{"formula": "orthorhombic Na4P4Sr3", "sg": "Immm", "xc": "r²SCAN + spin-orbit coupling", "spin-splitting energy ΔE (VB) [meV]": 0.00, "valence-band spin-splitting coefficient α [eV Å]": 0.00, "CB spin splitting [meV]": 0.00, "conduction-band spin-splitting coefficient α [eV Å]": 0.00}
{"formula": "monoclinic Na3NpO4(OH)2·2H2O", "sg": "P2_1/c", "xc": "r²SCAN", "calculated Eg^dir [eV]": 1.72, "calculated band gap with SOC [eV]": 1.44}
{"formula": "tetragonal Ag2F6Sn", "sg": "P4_2/mnm", "case": "hole transport", "xc": "HSE06 + spin-orbit coupling", "remark": "The holes are so heavy that they may hop rather than move in bands, which the calculation assumes", "thermopower S with 1e+18 carriers/cm³ at room temperature [μV/K]": 796, "thermopower S with 1e+19 carriers/cm³ at room temperature [μV/K]": 597, "thermopower S with 1e+20 carriers/cm³ at room temperature [μV/K]": 399, "thermopower S with 1e+21 carriers/cm³ at room temperature [μV/K]": 199}
{"formula": "cubic Cu2Pt", "sg": "Fm-3m", "xc": "DFT-LDA", "lowest zone-center optical phonon frequency (negative if imaginary) [1/cm]": 182.1}
{"formula": "triclinic BO3Sb", "sg": "P-1", "xc": "r²SCAN+rVV10", "hole effective mass at 15° from [1−11] [m_0]": 0.51, "hole effective mass at 23° from [110] [m_0]": 1.2, "hole effective mass at 15° from [011] [m_0]": 2.2}
{"formula": "tetragonal C2NTaZr2", "sg": "I4/mmm", "xc": "GGA-PBEsol", "lowest zone-center optical phonon frequency (negative if imaginary) [1/cm]": 147.8}
{"formula": "LaMg3Sb3", "sg": "R-3", "xc": "r²SCAN + spin-orbit coupling", "spin-splitting energy ΔE (VB) [meV]": 0.00, "valence-band spin-splitting coefficient α [eV Å]": 0.00, "CB spin splitting [meV]": 0.00, "conduction-band spin-splitting coefficient α [eV Å]": 0.00}
{"formula": "triclinic P4RuSn4", "sg": "P1", "xc": "PBEsol+DMFT", "calculated energy band gap [eV]": 0.69}